1. Ti2Cd3 in Fdd2: PBEsol (remark: another spin order may be lower) total magnetic moment 2.11 μB per formula unit